Calculated properties

DFT-HSE06 predicts that BaSr5Mg2Ag4 in I4/mmm has a volume of 33.8 Å³/atom.